Simulation summary

formula; symmetry; functional; remark; result
Ti3ZrO8; C222; GGA-PBE; -; "conventional cell volume 297.5 Å³; number of formula units Z 2; volume per atom 12.39 Å³"
ordered Sc0.5In0.5N; P4/mmm; GGA-PBE; -; cell volume V (4 atoms) 49.23 Å³
cyanospinel potassium tetracyanozincate; -; r²SCANh; -; "unit-cell volume (Z = 8) 1958 Å³; volume per atom 22.25 Å³"
MoTiGe2Si2; Amm2; AM05; -; unit-cell volume (Z = 2) 171.6 Å³
Pb2CuZr; P4/nmm; GGA-PBEsol; -; "unit-cell volume 169.1 Å³; number of atoms in the cell 8"
tantalum diarsenide; I4/mmm; GGA-PBEsol; -; unit cell volume (6 atoms) 97.77 Å³
LaScO3; P3m1; GGA-PBEsol; -; "unit-cell volume 67.85 Å³; number of atoms in the cell 5; volume per atom 13.57 Å³"
rubidium sulfide; Pnma; GGA-PBEsol; -; unit cell volume (Z = 4) 408.0 Å³
BiAuBa; P63/mmc; r²SCAN+rVV10; -; unit cell volume (6 atoms) 193.4 Å³
cubic BaTiO3; Pm-3m; HSE06+D3; -; "cell volume 61.25 Å³; number of formula units Z 1"
Al3YN4; P3m1; GGA-PBE; -; "unit cell volume 98.94 Å³; number of formula units Z 1; volume per atom 12.37 Å³"
Li2AgCu2; I4/mmm; r²SCAN; -; "unit cell volume 134.0 Å³; number of formula units Z 2"
gallium arsenide; P63/mmc; LDA; -; "unit cell volume (4 atoms) 75.02 Å³; volume per atom 18.75 Å³"
Fe2O5; C2/m; HSE; "not the ground state; doubtful"; unit-cell volume (Z = 2) 149.5 Å³
Y2ScPt6Pd3; C2/m; r²SCAN+SOC; -; "cell volume 400.2 Å³; number of atoms in the cell 24"
CuGaSe2; P-4m2; SevenNet-l3i5 (machine-learned potential); -; unit cell volume (4 atoms) 90.29 Å³
CoFe3TaZr; R3m; GGA-PBEsol; -; unit cell volume (hexagonal axes, 18 atoms) 232.7 Å³
SnSiGe2; Cm; LDA; -; "unit cell volume 568.3 Å³; number of formula units Z 6"
Li3Y3Sb4; I-43d; r²SCAN; -; conventional cell volume (40 atoms) 925.2 Å³
BaSrHfTiO6; Pmmm; GGA-PBEsol; -; "cell volume 131.3 Å³; number of atoms in the cell 10; volume per atom 13.13 Å³"
In2P2S2Te5Se; P1; GGA-PBEsol; -; "volume of the conventional unit cell 364.7 Å³; number of atoms in the cell 12"
SrMgSn2Se4; Cmmm; r²SCAN; -; volume of the conventional unit cell (16 atoms) 422.5 Å³
PdCu2In2; R-3m; HSE; -; unit cell volume (hexagonal axes, Z = 3) 246.1 Å³
Ga3NiRh2Hf3; P-62m; PET-OMat-S (machine-learned potential); -; "unit-cell volume 147.8 Å³; number of formula units Z 1; volume per atom 16.42 Å³"